Calculated properties

Li-Rh-Al compound LiRhAl2 in Cmme, orthorhombic, (001)-oriented surface / DFT (PBEsol) / surface energy σ: 1.3 J/m^2
ordered In0.875Ga0.125P in F-43m, cubic, substitutional Si on the Ga site (SiGa), Δμ at the growth limit of lowest defect ΔH_f / r2SCAN+rVV10 with HSE06 band edges / formation energy in the +1 charge state with the Fermi level at the valence band maximum: -0.62 eV / formation energy in the 0 charge state with the Fermi level at the valence band maximum: 0.77 eV